Calculated properties

DFT-r2SCAN run on NbCrCa₂O₆ (P2₁/c) finished: total spin moment = 0.00 μB/formula unit
r²SCAN+rVV10 run on RuAsTe (P2₁/c) finished: net moment = 0.00 μB/formula unit
rVV10 run on V₂MgCl₆ (C2/m) (remark: not the ground state) finished: total spin moment = 6.00 μB per formula unit
r²SCAN+rVV10 run on SnInNa₂ (P4/mmm) finished: net magnetic moment = 0.00 μB per formula unit